compound, space group, case, theory, remark, me* [m_e]
C18H20MnN4O8, P-1, -, r2SCAN+rVV10, -, 4.10
monoclinic Sc3GaAl2N6, No. 8, -1.6% uniaxial strain along [001], SCAN, -, 0.77
orthorhombic Al2SiO5, No. 58, +1.8% shear strain between [100] and [001], DFT (PBEsol), doubtful: the differences between the cells may be largely numerical noise or rounding, 0.44
InAlMoO6, P42nm, -, r2SCAN meta-GGA, -, 1.20